Calculated properties

theta-Al2O3, O-site C (CO), on the 4i (0.5, 0, 0.76) site by r2SCAN with HSE06 band edges (remark: further charges may be stable) → unpaired electrons (charge +4) 0.00, unpaired electrons (charge +3) 1, unpaired electrons (charge +1) 1, unpaired electrons (charge 0) 0.00, unpaired electrons (charge -1) 1, unpaired electrons (charge -2) 0.00